Within PBEsol+DMFT, a thin (0001)-oriented layer of CoNi2 (~12 Å thick ({111} of the parent cubic lattice), outermost Ni replaced by Pt) is found to have a Sommerfeld coefficient of 51.90 mJ/(mol K²).
ZrAgB (P-3m1, no. 164) was studied in DFT (r2SCAN), where its energy above the convex hull equals 79 meV/atom, its cohesion energy equals 5.41 eV atom⁻¹, its density of states at the Fermi level equals 0.38 per eV per atom, its unenhanced Sommerfeld coefficient γ equals 2.73 mJ/(mol K²) and its D_calc equals 7.68 g cm⁻³.
TaPd9Sn2 (P4/mmm, no. 123) was studied in DFT (r2SCAN), where its energy above the convex hull equals 3 meV/atom, its cohesion energy equals 4.78 eV atom⁻¹, its density of states at the Fermi level equals 0.26 per eV per atom, its unenhanced Sommerfeld coefficient γ equals 7.4 mJ/(mol K²), its D_calc equals 12.09 g cm⁻³ and its ΔHf (incl. SOC) equals -0.494 eV atom⁻¹.
HfVSe3Te (Pm, no. 6) (constrained to the HfTaSe3Te lattice) was studied in PBEsol+DMFT, where its Sommerfeld coefficient equals 40.944 mJ/(mol K²).
Within DFT (r2SCAN), Mo6AlGe (Pm-3, no. 200) is found to have a mean coefficient of linear thermal expansion at room temperature of 6.006 ×10⁻⁶ K⁻¹, a Gruneisen gamma at room temperature of 1.752, a heat capacity Cp at room temperature of 185.84 J/(mol K) and an entropy at 298.15 K of 214.56 J/(mol K).
Within DFT (r2SCAN), Sc4PdAg2Ga (R-3m) is found to have an energy above the convex hull of 14 meV/atom, a cohesion energy of 4.13 eV atom⁻¹, a density of states at the Fermi level of 0.74 per eV per atom, an unenhanced Sommerfeld coefficient γ of 13.92 mJ/(mol K²) and a D_calc of 6.21 g cm⁻³.
Within r2SCAN+rVV10, ordered MoSe1.5S0.5 (P3m1, no. 156) is found to have an equilibrium volume at room temperature of 20.12 Å3/atom, a ρ(300 K) of 6.34 g cm⁻³, a static bulk modulus of 39 GPa, a bulk modulus K at T = 0 K of 38 GPa, a bulk modulus K at room temperature of 36 GPa and a Cp(300 K) of 67.5 J/(mol K).
Within r2SCAN, quasi-harmonic to first order, at constant pressure, with the electrons' part, if any, Ba4Ta6O19 (I23, no. 197) is found to have a Cp(300 K) from r2SCAN of 574 J/(mol K).
Ba3ZnSb2O9 (P6_3/mmc, no. 194) was studied in DFT (r2SCAN), where its vibrational entropy at 50 K equals 36 J/(mol K), its vibrational entropy at 100 K equals 118 J/(mol K), its vibrational entropy at 200 K equals 264 J/(mol K), its vibrational entropy at 298 K equals 376 J/(mol K), its vibrational entropy at 600 K equals 609 J/(mol K) and its vibrational entropy at 1000 K equals 794 J/(mol K).
Within DFT (r2SCAN), Zr4Mn2Ge5 (Ibam, no. 72) is found to have an energy above the convex hull of 50 meV/atom, a cohesion energy of 5.09 eV atom⁻¹, a density of states at the Fermi level of 0.38 per eV per atom, an unenhanced Sommerfeld coefficient γ of 9.9 mJ/(mol K²) and a D_calc of 7.18 g cm⁻³.
LiRhPtGa (F-43m, no. 216) was studied in DFT (r2SCAN), where its energy above the convex hull equals 0.0 meV/atom, its cohesion energy equals 4.62 eV atom⁻¹, its density of states at the Fermi level equals 0.27 per eV per atom, its unenhanced Sommerfeld coefficient γ equals 2.52 mJ/(mol K²), its D_calc equals 11.94 g cm⁻³ and its ΔHf (incl. SOC) equals -0.719 eV atom⁻¹.
Ti3ZnAlIn (I4/mmm, no. 139) was studied in PBEsol+DMFT, where its Sommerfeld coefficient equals 19.068 mJ/(mol K²).